Computed values

r2SCAN gives the (114) face of BiFe2O (I4_1/amd) (remark: perhaps lowered by a distortion) an E_surf of 0.41 J m⁻².